Calculated properties

compound, space group, theory, result
Ga2Ca3N4, "C2/c, monoclinic", r²SCAN, "single-axis rms displacement u_rms (Ca, 298 K) 0.086 angstrom; single-axis rms displacement u_rms (Ga, 298 K) 0.066 angstrom; single-axis rms displacement u_rms (N, 298 K) 0.077 angstrom"
Rb2BiMoO4(PO4), Ibca, r²SCAN, "single-axis rms displacement u_rms (Rb, 298 K) 0.148 angstrom; single-axis rms displacement u_rms (Bi, 298 K) 0.093 angstrom; single-axis rms displacement u_rms (Mo, 298 K) 0.112 angstrom; single-axis rms displacement u_rms (P, 298 K) 0.091 angstrom; single-axis rms displacement u_rms (O, 298 K) 0.138 angstrom"
BeLuRbF6, "P21/m, monoclinic", r²SCAN, "single-axis rms displacement u_rms (Rb, 298 K) 0.118 angstrom; single-axis rms displacement u_rms (Lu, 298 K) 0.073 angstrom; single-axis rms displacement u_rms (Be, 298 K) 0.087 angstrom; single-axis rms displacement u_rms (F, 298 K) 0.112 angstrom"
silver metagermanate, "Cmc21, orthorhombic", r²SCAN, "single-axis rms displacement u_rms (Ag, 298 K) 0.164 angstrom; single-axis rms displacement u_rms (Ge, 298 K) 0.095 angstrom; single-axis rms displacement u_rms (O, 298 K) 0.130 angstrom"
magnesium thioaluminate, "R-3m, rhombohedral", r²SCAN+rVV10, "single-axis rms displacement u_rms (Mg, 298 K) 0.107 angstrom; single-axis rms displacement u_rms (Al, 298 K) 0.093 angstrom; single-axis rms displacement u_rms (S, 298 K) 0.095 angstrom"
PdNiY2O6, "P21/c, monoclinic", r²SCAN+U, "single-axis rms displacement u_rms (Y, 298 K) 0.068 angstrom; single-axis rms displacement u_rms (Ni, 298 K) 0.064 angstrom; single-axis rms displacement u_rms (Pd, 298 K) 0.052 angstrom; single-axis rms displacement u_rms (O, 298 K) 0.077 angstrom"
aluminum arsenate, "Cmmm, orthorhombic", r²SCAN, "single-axis rms displacement u_rms (Al, 298 K) 0.056 angstrom; single-axis rms displacement u_rms (As, 298 K) 0.046 angstrom; single-axis rms displacement u_rms (O, 298 K) 0.060 angstrom"
CoNiLa2O6, "R-3, rhombohedral", r²SCAN+U, "single-axis rms displacement u_rms (La, 298 K) 0.072 angstrom; single-axis rms displacement u_rms (Ni, 298 K) 0.060 angstrom; single-axis rms displacement u_rms (Co, 298 K) 0.054 angstrom; single-axis rms displacement u_rms (O, 298 K) 0.089 angstrom"